Simulation summary

Crystal & Symmetry & Method & Remark & Result \\
\hline
CoGa2O4 & Fd-3m & DFT (r2SCAN) & - & magnetic moment 0.00 μB/formula unit \\
Sn4Mn6YGe2 & P6/mmm & optB86b-vdW & other calculations of this phase find no net moment & total magnetic moment per formula unit 12.12 μB \\
LuCo$_2$Ge$_2$ & I4/mmm & DFT (r2SCAN) & - & magnetic moment per formula unit 0.00 μB \\
ScZr$_2$NbC$_4$ & R-3m & DFT (r2SCAN) & - & total magnetic moment 0.00 μB per formula unit \\
Al$_{31}$Bi$_2$Sb$_{15}$As$_{16}$ & C2 & HSEsol & - & net magnetic moment 0.00 μB/formula unit \\
CuZrNb$_2$Se$_6$ & P6$_3$/mcm & r²SCAN+rVV10 & the magnetic order is undecided & magnetic moment per formula unit 2.44 μB \\
MgRe$_2$N$_4$ & P6$_3$/mmc & DFT (r2SCAN) & - & magnetic moment per formula unit 0.00 μB \\
Ba3CaMn4O12 & P-3m1 & rSCAN & not the ground state & magnetic moment 12.0 μB per formula unit \\
Sr$_2$GaSbO$_6$ & Fm-3m & DFT (r2SCAN) & - & M$_{tot}$ per f.u. 0.00 μ_B \\
TiTaO$_4$ & I-4m2 & DFT (r2SCAN) & - & total spin moment 0.81 μB/formula unit \\
PaAl4 & Cmmm & DFT (r2SCAN) & - & magnetic moment per formula unit 0.00 μB \\
Ba$_8$Rh$_2$Ir & C2/m & r²SCAN+rVV10 & - & magnetic moment 0.25 μB per formula unit \\